monoclinic BiTaSe4 [#12] by rev-vdW-DF2 => unit-cell volume (Z = 2) 314.7 Å³, volume per atom 26.22 Å³
tetragonal Hf3NbCN3 [#123] by HISS => unit-cell volume (8 atoms) 91.48 Å³
tetragonal scandium aluminate [#140] by PBE => unit-cell volume (20 atoms) 191.3 Å³
tetragonal EuCo2Si2 [#139] by SevenNet-l3i5 (machine-learned potential) => unit-cell volume (10 atoms) 154.6 Å³
alpha-chromium metal by ADP (force field) => unit-cell volume 23.89 Å³, number of atoms in the cell 2, volume per atom 11.94 Å³
rhombohedral BiZnF6 [#148] by r2SCAN+rVV10 => unit-cell volume (hexagonal axes, 24 atoms) 334.8 Å³
rhombohedral GaAlAsSb [#160] by r2SCAN => unit-cell volume (hexagonal axes) 622.7 Å³, number of formula units Z 6
orthorhombic VCo [#65] by PBEsol => unit-cell volume 45.04 Å³, number of atoms in the cell 4
L12 trinickel silicide by PW91 => unit-cell volume 43.10 Å³, number of atoms in the cell 4, volume per atom 10.78 Å³
Ba3ZrHf2O9 [P4/mmm] by PBEsol => unit-cell volume (15 atoms) 216.8 Å³
Hf4Nb5Fe4Sn [I4/mcm] by PBE => unit-cell volume (Z = 4) 972.7 Å³
AgInSeS [R3m] by r2SCAN => unit-cell volume (hexagonal axes, 12 atoms) 255.0 Å³, volume per atom 21.25 Å³
rhombohedral InGaO2 [#155] by r2SCAN => unit-cell volume (hexagonal axes) 355.7 Å³, number of atoms in the cell 24
MgLaCu2 [P63/mmc] by SG4 => unit-cell volume (Z = 2) 159.9 Å³
rhombohedral silver antimonate [#167] by AM05 => unit-cell volume (hexagonal axes) 373.8 Å³, number of atoms in the cell 30
orthorhombic In4PAs3 [#25] by MACE-MPA-0 (machine-learned potential) => unit-cell volume 230.8 Å³, number of formula units Z 1
Na2Se5 [C2/m] by SevenNet-l3i5 (machine-learned potential) => unit-cell volume (14 atoms) 367.5 Å³
monoclinic GaAl2Se3 [#12] by r2SCAN+D3(BJ) => unit-cell volume (Z = 4) 599.2 Å³, volume per atom 24.97 Å³
rhombohedral NaLuPo2 [#166] by r2SCAN+D3(BJ)-ATM+SOC => unit-cell volume (hexagonal axes, Z = 3) 388.5 Å³
Ga4AlN2As3 [R3m] by LDA => unit-cell volume (hexagonal axes, 30 atoms) 524.2 Å³, volume per atom 17.48 Å³
orthorhombic TiGeTe3 [#62] by r2SCAN+rVV10 => unit-cell volume 583.2 Å³, number of atoms in the cell 20
monoclinic RbKAgF6 [#8] by r2SCAN => unit-cell volume (Z = 2) 283.3 Å³
rhombohedral Al5P2As3 [#160] by GFN1-xTB (tight binding) => unit-cell volume (hexagonal axes) 644.7 Å³, number of formula units Z 3
orthorhombic TlAuThTe3 [#63] by r2SCAN+rVV10 => unit-cell volume (Z = 4) 768.2 Å³, volume per atom 32.01 Å³